DFT results

| Crystal | Symmetry | System | Method | Result |
|---|---|---|---|---|
| TlSbTe2 | R-3m | (0001) surface, ending in half a plane of Tl over Te | r2SCAN+rVV10 | outward relaxation of surface Tl atoms relative to the slab center -0.28 Å |
| K$_{3}$Sr$_{2}$RhO$_{6}$ (potassium strontium rhodium oxide) | C2/m | - | r²SCAN | m$_{e}$* along a 3.5 m_0; electron mass parallel to the b-axis 31 m_0 |
| Ruddlesden–Popper Sr$_{2}$FeO$_{3}$F | - | - | r2SCAN+U | highest spin moment in any atom-centred sphere 3.78 μB |
| chalcopyrite copper thiogallate | - | - | r²SCAN | area fraction of {001} facets in the Wulff shape 0.0 % |
| Pd(NH$_{3}$)$_{2}$(NO$_{2}$)$_{2}$ | P$\bar{1}$ | - | r2SCAN+rVV10 | electron effective mass for density of states calculations 2.1 m_0; effective DOS N$_{c}$ (T = 300 K) 7.8e+19 per cm³; E$_{CB2}$ − E$_{CB1}$ 0.81 eV; hole effective mass 7.4 m_0; hole density-of-states effective mass 11 m_0; N$_{v}$ at 300 K 9.5e+20 per cm³ |
| Li$_{4}$Pt$_{3}$Si (lithium platinum silicide) | R32 | - | r²SCAN | elastic stiffness constant C$_{11}$ 128 GPa; elastic stiffness constant C$_{12}$ 62.7 GPa; elastic stiffness constant C$_{13}$ 61.9 GPa; elastic stiffness constant C$_{33}$ 273 GPa; elastic stiffness constant C$_{44}$ 34.4 GPa; elastic stiffness constant C$_{14}$ 8.6 GPa |
| K$_{2}$AuBi intermetallic | Cmcm | - | LDA | calculated band gap 0.90 eV |
| NaSbTe$_{2}$ (10$\bar{1}$1) | R$\bar{3}$m | - | r2SCAN+rVV10 | specific surface energy 0.37 J/m² |
| ScTi2B2N2 | P-3m1 | - | r²SCAN | compression modulus 256 GPa |
| Hf$_{2}$ZnC (hafnium zinc carbide) | Cmcm | - | r²SCAN | calculated density 11.53 g cm⁻³; decomposition energy ΔE$_{d}$ (compound minus competing phases) 16 meV atom⁻¹; E$_{coh}$ 6.14 eV/atom; N(E$_{F}$) 0.36 per eV per atom |
| Ba$_{4}$PbS$_{5}$ (barium lead sulfide) | I4 | - | r2SCAN+rVV10 | in-plane electron effective mass m*$_{ab}$ 0.48 m_0; electron effective mass along c 0.52 m_0 |
| stannite copper cadmium tin selenide | I$\bar{4}$2m | - | PBE+D3 | ΔH$_{f}$ -0.30 eV/atom |